Calculated properties

When Y5Ag4Ga (space group P4/mmm) is calculated with r²SCAN, the width of the hyperbolic frequency range is 0.00 eV and the ⟨ε$_2$^inter⟩ (800–2500 nm) is 34.
When tetragonal CaLa$_2$Pd$_4$Ga$_3$ intermetallic (space group P-4m2) is calculated with r²SCAN, the width of the hyperbolic frequency range is 0.00 eV and the ⟨ε$_2$^inter⟩ (800–2500 nm) is 38.
When rhombohedral Mg$_2$Au$_4$AlSn intermetallic (space group R-3m) is calculated with r²SCAN, the width of the hyperbolic frequency range is 0.00 eV and the ⟨ε$_2$^inter⟩ (800–2500 nm) is 62.
We ran r²SCAN on tetragonal Mg$_5$NiAg intermetallic (space group P4/mmm) and found that its width of the hyperbolic frequency range is 0.00 eV and its ⟨ε$_2$^inter⟩ (800–2500 nm) is 28.